First-principles data

[HSE03] Al5Co4Mo in P4/mmm: computed band gap = 0.00 eV
[r²SCAN shifted to the HSE06 gap] magnetoplumbite-type Al12CaO19: RI (long-wavelength limit) = 1.71, optical permittivity ε_opt = 2.94, n at 589 nm = 1.73, birefringence Δn at long wavelengths = 0.007, double refraction for 589 nm light = 0.007, Abbe number V_d = 77 [measured: refractive index = 1.7 (single crystal, approximate, 1-2% Nd)]
[PBEsol] In2AuPd2 in P3m1: softest optical mode frequency at q = 0 (negative if unstable) = 69.96 cm-1, phonon-limited basal-plane resistivity at 300 K = 8.666 μΩ cm, 300 K lattice-scattering resistivity along c = 20.72 μΩ cm, total EPC strength λ = 0.390, mean free path of electrons at 300 K = 10.73 nm
[r2SCAN] SnIn3 in C2/m: absorption cross section per unit volume of a small sphere in water from 400 to 700 nm = 4.1 μm²/μm³, absorption cross section per unit volume of a small sphere in water from 700 to 1350 nm = 1.2 μm²/μm³
[r2SCAN] GaCoVLi in F-43m: average Bader volume per Li atom = 2.7 Å3, average Bader volume per V atom = 11.5 Å3, average Bader volume per Co atom = 16.1 Å3, average Bader volume per Ga atom = 15.9 Å3
[HSE06] GaAlIn2Te6 in P1: computed direct gap E_g,dir = 1.486 eV, harmonic mean of the directional hole effective masses = 0.270 m_e
[r2SCAN] ZrMgO3 in R3c: E_hull = 48 meV per atom, crystal binding energy relative to isolated atoms = 6.57 eV atom⁻¹, volumetric mass density = 4.73 g/cm³
[HSE06] alpha-quartz GeO2 in P3121, Hf on Ge's site next to Y on Ge's site (remark: the host may rearrange around Hf_Ge–Y_Ge(+1); a lower state of Hf_Ge–Y_Ge(+1) may be missing): spin magnetic moment in the +1 charge state = 2 Bohr magnetons
[PET-OMat-S (machine-learned potential)] SnAu3Sr2 in R-3m: elastic stiffness coefficient c44 = 18.31 GPa, Poisson's ratio ν_H in the Hill approximation = 0.342, longitudinal wave speed c_L in a polycrystal = 2.768 km/s, isotropic aggregate V_S = 1.357 km/s, Debye characteristic temperature from elastic data = 155.3 K
[r2SCAN] Na3NpF8 in I4/mmm, 237Np Mössbauer spectrum: neptunium isomer shift referenced to NpAl2 = -36 mm/s
[r2SCAN] SnGaY2Ge in Pmmn: N(E_F) including spin-orbit coupling = 0.44 per eV per atom
[HSE06 + SOC] YNaS2 in R-3m, CB electrons: Seebeck coefficient (1e+18 cm⁻³ doping, 600 K) = -625 μV K⁻¹, Seebeck coefficient (1e+19 cm⁻³ doping, 600 K) = -427 μV K⁻¹, Seebeck coefficient (1e+20 cm⁻³ doping, 600 K) = -235 μV K⁻¹, Seebeck coefficient (1e+21 cm⁻³ doping, 600 K) = -83 μV K⁻¹